CuNi3Sn2S8 [Imm2] by HSE -> calculated band gap 0.00 eV
scandium sesquiselenide [R3̄m, #166], nanosheet, 3-layer-thick film by HSE06+D3 -> cleaving energy 0.23 J/m2
spinel cadmium selenochromite [Fd3̄m, #227] by PBE+U -> Cr spin moment 3.16 Bohr magnetons
AlCuN₄Si₂ [Pc, #7] by r2SCAN+rVV10 -> mass per unit volume 4.28 g/cm3, signed distance to the hull of all other phases (positive above) 77 meV per atom, atomization energy per atom 5.71 eV atom⁻¹
Ca₃In₂Sn₃ [Cmcm, #63] by r²SCAN -> ħω_p 2.39 eV, Fermi-surface rms average of v_F 3.39 ×10⁵ m/s, product of electrical resistivity ρ and carrier mean free path λ 32.5 ×10⁻¹⁶ Ω m², min. plasma freq. 2.16 eV, maximum plasma frequency 2.53 eV, product of bulk resistivity and mean free path (ρ_0λ) along the optimal axis 30.0 ×10⁻¹⁶ Ω m²
CrIr3 [I4/mmm] by r²SCAN -> maximum atomic magnetic moment μ_max 2.47 Bohr magnetons, J_s 0.00 T, magnitude of the spin polarisation P at the Fermi energy 0.00 %, energy by which FM order is favored over the best competing order -84 meV per magnetic atom
MgMn₂O₈P₂ [Amm2, #38] by r2SCAN+U -> DOS effective mass m_d* of the conduction band 0.47 m_e, conduction-band effective DOS at room temperature 8e+18 per cm³, energy separation to the next conduction band of the same spin 1.23 eV, hole effective mass m_h* 6.3 m_e, hole DOS mass m_dh 12 m_e, N_V (300 K) 1e+21 per cm³
Ba5Ga2Al3Ge [P-6m2] by r²SCAN -> interband ε_2 at 3 eV 16, interband ε_2 at 5 eV 4.4
BaP₃Pt₂ [P2₁/c, #14] by r2SCAN + SOC (remark: The undoped crystal's own electrons and holes change the coefficient by 10 μV/K or more up to 10¹⁸ per cm³ at 300 K, up to 10²⁰ at 600 K and up to 10²⁰ at 900 K, and the second set's often at heavier doping and lower temperature too. Those values hang on the gap, and on giving electrons and holes the same relaxation time. r2SCAN usually makes a gap too narrow. HSE06 gives these bands a gap of 0.46 eV) -> σ/τ (undoped, best-conducting axis, 300 K) 0.082 ×10¹⁸ per Ω m s, σ/τ (undoped, best-conducting axis, 600 K) 1.4 ×10¹⁸ per Ω m s, σ/τ (undoped, best-conducting axis, 900 K) 5.0 ×10¹⁸ per Ω m s, electrical conductivity divided by relaxation time (undoped, second-best conducting axis, 300 K) 0.060 ×10¹⁸ per Ω m s, electrical conductivity divided by relaxation time (undoped, second-best conducting axis, 600 K) 0.92 ×10¹⁸ per Ω m s, electrical conductivity divided by relaxation time (undoped, second-best conducting axis, 900 K) 2.8 ×10¹⁸ per Ω m s
gallium(III) antimonide, conduction-band electrons by r2SCAN + SOC (remark: The undoped crystal's own electrons and holes change the coefficient by 10 μV/K or more up to 10¹⁸ per cm³ at 600 K and up to 10¹⁹ at 900 K, and the second set's often at heavier doping and lower temperature too. Those values hang on the gap, and on giving electrons and holes the same relaxation time. r2SCAN usually makes a gap too narrow. HSE06 gives these bands a gap of 0.66 eV) -> S at carrier concentration 1e+18 cm⁻³ and T = 600 K -361 μV/K, S at carrier concentration 1e+19 cm⁻³ and T = 600 K -266 μV/K, S at carrier concentration 1e+20 cm⁻³ and T = 600 K -140 μV/K
NiSb(101̄1) (P6₃/mmc) deposited on Cu₂SiSe₃(010) (Cc) by r2SCAN+rVV10 (remark: this method failed a lab check: work of separation) -> ideal work of separation 1.29 J/m2
MgZnGa2 [Pnma] by r²SCAN -> elastic stiffness C11 109 GPa, elastic stiffness C12 48.6 GPa, elastic stiffness C13 34.6 GPa, elastic stiffness C22 114 GPa, elastic stiffness C23 38.7 GPa, elastic stiffness C33 131 GPa
K₃PuO₄(OH)₂·2H₂O [P2₁/c, #14] by r2SCAN+U -> fully spin-polarised energy range at the top of the valence band 0.26 eV, energy separation between the spin-up and spin-down conduction band minima 0.08 eV
Al₆Au₂Pt [Immm, #71] by r²SCAN -> luminous transmittance T_lum for a 10 nm thin film 70 %, width of the hyperbolic region 0.00 eV, mean imaginary part of the interband dielectric function from 800 to 2500 nm 17
MoO₈V₂ [Cmm2, #35], (001)-plane biaxial strain: -1% by HSE -> calculated band gap 2.32 eV
Co₅Gd₂IrPt₄ [Immm, #71] by HSE (remark: doubtful: the cell isn't fully relaxed) -> calculated band gap 0.00 eV
PaS₃ [P2₁/m, #11] by r2SCAN+rVV10 -> conduction-band effective mass at 2° from [101] 2.8 m_e, electron mass parallel to the b-axis 6.0 m_e
C₂KLaO₆ [C2/c, #15] by r²SCAN -> m_h* (21° from c*) 3.1 m_e, effective mass of holes in the b direction 6.4 m_e, hole mass 9° off [101̄] 11 m_e
Au₃Ba₂GeSn₄ [P4̄m2, #115] by r²SCAN -> formation enthalpy -0.58 eV atom⁻¹
LaYCu2O4 [P-3m1], (11-20) surface, 3.7 Å film by GGA-PBEsol -> VBM depth below vacuum 4.42 eV
As₃PSe₂Y₆ [C2/m, #12] by r²SCAN -> width of the hyperbolic region 0.00 eV, mean imaginary part of the interband dielectric function from 800 to 2500 nm 1.6
Ni3Mo2Al [P4/mmm] by MACE-MPA-0 (machine-learned potential) -> elastic tensor component C44 131.1 GPa, VRH Poisson's ratio 0.329, longitudinal sound velocity v_l (polycrystalline) 6.171 km s⁻¹, polycrystalline transverse sound velocity 3.116 km s⁻¹, Debye characteristic temperature from elastic data 445.9 K
GeK₂P₂ [Ibam, #72] by r2SCAN+rVV10 -> valence-band separation E_v1 − E_v2 0.47 eV
LiMnO₄V [Cmcm, #63] by r2SCAN+U shifted to the HSE06 gap -> refractive index in the long-wavelength limit 2.09, electronic contribution to the dielectric constant 4.37, optical constant n at 589 nm 2.18, double refraction at long wavelengths 0.073, Δn at 589 nm 0.098, Abbe number V_d 16